DFT results

## rhombohedral yttrium tungsten oxide (Y<sub>6</sub>WO<sub>12</sub>) in R-3, No. 148, temperature: 300, mass of: Y, mass: 140.1
Boltzmann equation in PET-MAD, on a structure that the potential relaxed and DFT didn't, with Y's mass set to 140.1 results
relative coherence contribution to the lattice thermal conductivity at 300 K (BTE, machine-learned potential, mass of one element modified): 14.07 %
MLP-BTE ratio of four-phonon to total scattering for heat-conducting modes at T = 300 K, with the mass of one atomic species altered: 6.3 %
κ-weighted median phonon MFP at 300 K with mass substitution on one element (Boltzmann transport, ML force field): 25.8 nm
a-axis lattice thermal conductivity at 300 K (BTE, machine-learned potential, atomic mass of one element modified): 3.44 W/mK
MLIP-based phonon thermal conductivity in the b direction at 300 K from Boltzmann transport theory with one element's mass artificially altered: 3.44 W/mK
lattice thermal conductivity along the c axis at 300 K (BTE, machine-learning potential) with the atomic mass of one element changed: 4.80 W/mK